| compound | space group | theory | formation energy [eV/atom] |
|---|---|---|---|
| LaHCl2 | R3m | r2SCAN+D3(BJ)-ATM+SOC | -2.17 |
| NdNi2As2 | I4/mmm | r2SCAN | -0.86 |
| CsScAl4CTe2Se4 | I-4m2 | r2SCAN | -0.99 |
| ThIr | Cmcm | r2SCAN | -1.09 |
| Li2Ca3N6 | Pmma | r2SCAN | -0.56 |
| LiCrHB2O6 | C2/c | r2SCAN+U | -2.17 |
| Y2ScN3 | C2/m | r2SCAN | -1.98 |
| Ti4AuAsC2 | P-6m2 | LDA | -0.86 |